Computed values

We ran r²SCAN on LiAuH2 (R-3m) (-2% uniaxial strain along [11-20]) (remark: without LO-TO splitting) and found that its highest Γ-point phonon frequency is 2051 1/cm.

When Pt2Si (I4/mmm) (-1% uniaxial strain along [001]) is calculated with GGA-PBEsol (remark: without LO-TO splitting), the highest Γ-point phonon frequency is 343 1/cm.

When orthorhombic C4H6I2N2Zn (No. 63) (at a pressure of 2 GPa) is calculated with r2SCAN+D3(BJ) (remark: without LO-TO splitting), the highest Γ-point phonon frequency is 3181 1/cm.

We ran AM05 on tetragonal Mg2AgGaTe4 (No. 121) (+4.5% [001] uniaxial strain, lateral dimensions fixed) (remark: without LO-TO splitting) and found that its highest Γ-point phonon frequency is 254 1/cm.

We ran r²SCAN on trigonal SrRhRuO6 (No. 149) (remark: without LO-TO splitting) and found that its highest Γ-point phonon frequency is 654 1/cm.

We ran r2SCAN+U on cubic K3CrF6 (No. 225) (remark: has imaginary modes; without LO-TO splitting) and found that its highest Γ-point phonon frequency is 568 1/cm.

We ran PET-OMat-S+D3(BJ) (machine-learned potential) on monoclinic Cs2AuCuTe2 (No. 12) (remark: without LO-TO splitting) and found that its highest Γ-point phonon frequency is 260 1/cm.

We ran GGA-PBEsol on tetragonal CaPtCuSi2 (No. 119) (remark: without LO-TO splitting) and found that its highest Γ-point phonon frequency is 412 1/cm.